First-principles data

AlB2Be2 (I4/mmm) was studied in r2SCAN, where its net magnetic moment per f.u. equals 0.00 μ_B.

Co5Al (P-62m) was studied in r2SCAN, where its net magnetic moment per f.u. equals 8.39 μ_B.

Pd19Pt2Au6O30 (Immm) was studied in r2SCAN, where its net magnetic moment per f.u. equals 0.00 μ_B.

SbSe7Sn4 (Cm) was studied in r²SCAN+rVV10, where its net magnetic moment per f.u. equals 0.00 μ_B.